Simulation summary

NbSi3C4 (P3m1, No. 156) was studied in GFN1-xTB (tight binding), where its conventional cell volume equals 191.1 Å³, its number of formula units Z equals 2 and its volume per atom equals 11.94 Å³.

Within GGA-PBEsol, KTi2F7 (Cmmm, No. 65) is found to have a volume of the unit cell of 259.0 Å³, a number of formula units Z of 2 and a volume per atom of 12.95 Å³.

Within r2SCAN+rVV10, Mg3Hg2Se5 (C2, No. 5) is found to have a volume of the conventional unit cell of 542.6 Å³ and a number of formula units Z of 2.

CuCo2O4 (P2/m) was studied in r²SCAN, where its conventional cell volume (7 atoms) equals 76.37 Å³ and its volume per atom equals 10.91 Å³.

CaMgSn2O6 (R3) was studied in GGA-PBEsol, where its volume of the unit cell (hexagonal axes, 30 atoms) equals 368.3 Å³.

Within r²SCAN, BaPd2Si (Pmmn) is found to have a unit cell volume (8 atoms) of 183.1 Å³ and a volume per atom of 22.89 Å³.

La4Pb2O (I4/mmm, No. 139) was studied in GGA-PBEsol, where its unit cell volume equals 407.1 Å³ and its number of atoms in the cell equals 14.

ZrN (zirconium nitride) (P63/mmc, No. 194) was studied in GGA-PBEsol, where its cell volume (4 atoms) equals 49.03 Å³.

Ag2N2C2SO (Pm, No. 6) was studied in r2SCAN+D3(BJ), where its unit cell volume (8 atoms) equals 130.8 Å³ and its volume per atom equals 16.36 Å³.

SrSc2ZrO6 (P4/mmm, No. 123) was studied in GGA-PBEsol, where its unit cell volume (Z = 1) equals 124.1 Å³.

BaLaIn4 (Pmma, No. 51) was studied in r²SCAN, where its unit cell volume (12 atoms) equals 365.9 Å³ and its volume per atom equals 30.49 Å³.

CdZn4S3Se2 (I-4m2, No. 119) was studied in r²SCAN, where its unit-cell volume equals 436.7 Å³ and its number of formula units Z equals 2.

Sc2YAl2N5 (C2/m, No. 12) was studied in rev-vdW-DF2, where its conventional cell volume (20 atoms) equals 219.4 Å³ and its volume per atom equals 10.97 Å³.

Fe2P-type Pt2Ge was studied in GGA-PBEsol, where its unit-cell volume (Z = 3) equals 136.9 Å³.

Within r²SCAN, DyMoO4Br (P-1) is found to have a unit cell volume of 493.1 Å³ and a number of atoms in the cell of 28.

PtSnS (Pca21) was studied in r²SCAN, where its unit-cell volume equals 233.9 Å³ and its number of formula units Z equals 4.

Within r2SCAN+rVV10, RaAl2Po2Te2 (Cccm, No. 66) is found to have a conventional cell volume of 1065 Å³ and a number of formula units Z of 4.

Within GAM, Lu2Cu2S2TeSe (Cm) is found to have a unit cell volume of 391.6 Å³ and a number of formula units Z of 2.

Li2TlAsS4 (I-42m, No. 121) was studied in LDA, where its unit cell volume equals 332.5 Å³ and its number of atoms in the cell equals 16.

wurtzite cadmium sulfide (P63mc, No. 186) was studied in GGA-PBEsol, where its unit cell volume equals 98.80 Å³, its number of formula units Z equals 2 and its volume per atom equals 24.70 Å³.

Within GGA-PBE, NiCu2 (Fm-3m, No. 225) is found to have a cell volume of 165.7 Å³, a number of formula units Z of 4 and a volume per atom of 13.81 Å³.

Ca2FeTaO6 (P21/m) was studied in r2SCAN+U, where its unit cell volume (Z = 2) equals 234.8 Å³.

Mg2Cd2BeTe5 (R3m, No. 160) was studied in PET-OMAD-S (machine-learned potential), where its unit cell volume (hexagonal axes, 30 atoms) equals 941.2 Å³ and its volume per atom equals 31.37 Å³.

Zn3Se2S (Pm, No. 6) was studied in r²SCAN, where its unit cell volume (Z = 2) equals 259.7 Å³.

Within PET-OMat-S (machine-learned potential), Sr3CaHf4Sb8 (R-3m, No. 166) is found to have a volume of the conventional unit cell (hexagonal axes) of 1427 Å³ and a number of atoms in the cell of 48.

GaAl3N2As2 (P3m1, No. 156) was studied in HISS, where its cell volume equals 127.5 Å³, its number of formula units Z equals 1 and its volume per atom equals 15.94 Å³.

Within MACE-MPA-0 (machine-learned potential), rutile magnesium fluoride (P42/mnm, No. 136) is found to have a unit-cell volume of 68.53 Å³ and a number of formula units Z of 2.

In4SbTe3 (I4/mmm) was studied in r2SCAN+rVV10, where its cell volume V equals 464.6 Å³ and its number of formula units Z equals 2.

Within MACE-MPA-0+D3(BJ) (machine-learned potential), AsNbO4 (Pnna, No. 52) is found to have a unit cell volume (Z = 4) of 331.2 Å³ and a volume per atom of 13.80 Å³.

Within r²SCAN, Sc2Hf3Si3 (P63/mcm, No. 193) is found to have a unit-cell volume of 295.4 Å³ and a number of atoms in the cell of 16.

Within GGA-PBEsol, Rb2ZrClI3Br2 (Cm) is found to have a volume of the conventional unit cell of 668.7 Å³ and a number of atoms in the cell of 18.

Within r2SCAN+rVV10, CdZnTe2 (I-42d, No. 122) is found to have a cell volume of 498.6 Å³ and a number of formula units Z of 4.